r2SCAN run on Hf2MoMn3 [R-3m, No. 166] finished: closest Mo–Mn contact distance = 2.50 Å, closest Hf–Mn contact distance = 2.91 Å
LDA run on zirconium diselenide [R-3m, No. 166] (remark: without LO-TO splitting) finished: highest Γ-point phonon frequency = 251 cm⁻¹